[MEAM (force field)] CoFe intermetallic (P-6m2): volume of the conventional unit cell = 22.86 Å³, number of atoms in the cell = 2
[PBEsol] SrRh6Sn3As (strontium rhodium tin arsenide) (P-6m2): volume of the conventional unit cell = 191.7 Å³, number of atoms in the cell = 11
[r²SCAN] Na4C4P3N (Amm2): volume of the conventional unit cell (Z = 2) = 501.0 Å³
[r2SCAN+rVV10] Hf2Pd intermetallic (I4/mmm): volume of the conventional unit cell = 114.2 Å³, number of formula units Z = 2
[PBEsol] CsCl-type TiRu: volume of the conventional unit cell (Z = 1) = 28.28 Å³, volume per atom = 14.14 Å³
[PET-OMat-S+D3(BJ) (machine-learned potential)] Ga2GeTe (I-42d): volume of the conventional unit cell (Z = 4) = 427.0 Å³
[r2SCAN+rVV10] Ba6Pb7HgSe14 (barium lead mercury selenide) (R-3): volume of the conventional unit cell (hexagonal axes, Z = 3) = 2660 Å³, volume per atom = 31.67 Å³
[MACE-MPA-0 (machine-learned potential)] CsY2TlSe4 (cesium yttrium thallium selenide) (P-6m2): volume of the conventional unit cell (8 atoms) = 253.4 Å³
[r²SCAN] LaCeGeSi (Amm2): volume of the conventional unit cell (16 atoms) = 410.1 Å³, volume per atom = 25.63 Å³
[r2SCANh] CaLaFeMoO6 (Pc): volume of the conventional unit cell = 240.4 Å³, number of atoms in the cell = 20, volume per atom = 12.02 Å³
[r2SCAN+rVV10] K5CuAs2 (P63/mmc): volume of the conventional unit cell = 521.4 Å³, number of formula units Z = 2
[r2SCAN+SOC] SrAuCuSi2 (strontium gold copper silicide) (I-4m2): volume of the conventional unit cell (Z = 2) = 184.9 Å³, volume per atom = 18.49 Å³